With r²SCAN, we obtain for Ba3InTe2O9 (P-3m1, No. 164) (remark: metallic, and in good metals electrons carry most of the heat) a bulk over shear modulus of 1.93, a longitudinal sound speed of 5.82 km/s, a transverse sound speed of 3.22 km/s, a mean sound speed of 3.59 km/s, a Debye temperature of 431 K and a minimum lattice thermal conductivity of 1.1 W/(m K).
Calculations on holes in K2LiVO4 (C2/m) with r2SCAN+SOC (remark: The holes are so heavy that they may hop rather than move in bands, which the calculation assumes) yield a Seebeck coefficient at 300 K (doping 1e+18 per cm³) of 758 μV/K, a Seebeck coefficient at 300 K (doping 1e+19 per cm³) of 559 μV/K, a Seebeck coefficient at 300 K (doping 1e+20 per cm³) of 362 μV/K and a Seebeck coefficient at 300 K (doping 1e+21 per cm³) of 173 μV/K.
With r2SCAN+rVV10, we obtain for C13H12N4O2S2 (P-1) a mean electron effective mass of 20.00 m_e.
With r2SCAN+rVV10, we obtain for the YH2(111)/SnO(001) interface a shortest distance across of 2.83 Å and an interface dipole of -1.02 eV.